Simulation summary

1. Ca3Sm2PuN6 in C2/m: r²SCAN (remark: 4f levels left out) energy above the convex hull 14 meV atom⁻¹, mass density 6.82 g/cc, net magnetic moment excluding 4f moments 2 μB per formula unit
2. K2NaInP2 in Ibam: r2SCAN and r2SCAN+rVV10 high-frequency relative permittivity 5.83, ionic contribution to the dielectric constant 5.36, index of refraction 2.41, birefringence magnitude 0.367, sub-bandgap reflectance 0.172, optical polarizability 23.7 Å³ per formula unit
3. RbIn(SeO3)2 in Pnma: r²SCAN mh* (∥ a) 3.8 m_0, hole effective mass along c 5.0 m_0, mh* (∥ b) 14 m_0
4. Ta5W4Cr in P4/mmm: r²SCAN Cr atomic magnetic moment μ(Cr) 1.06 Bohr magnetons
5. Na2PdO3 in C2/m: r²SCAN electron effective mass along b 1.3 m_0, electron effective mass me* at 13° to [101] 1.4 m_0, electron effective mass me* at 15° to [10−1] 3.2 m_0
6. Zr3GeO8(103) [I-42m] on top of CuAlS2(101) [I-42d]: r2SCAN+rVV10 interfacial work of separation 1.38 J/m2, shortest interatomic distance across the interface 1.75 Å, potential step due to the interface dipole -1.57 eV
7. ErCuS2 in Pnma: r²SCAN position of the strongest infrared absorption band 194 cm⁻¹, IIR of the strongest band 503 km/mol, sum of infrared (IR) band intensities 1423 km/mol, frequency of the highest polar LO mode 372 cm⁻¹
8. ZrW2(100) [Fd-3m] on top of NaMgAs(001) [P4/nmm]: r2SCAN+rVV10 shortest interatomic distance across the interface 2.70 Å, potential step due to the interface dipole 2.55 eV